DFT results

orthorhombic CuAl3W10Ti2 [Fmm2, #42], ε_biax = +1.5% in the (001) plane
functional: EAM (force field)
V/N: 17.0 A^3/atom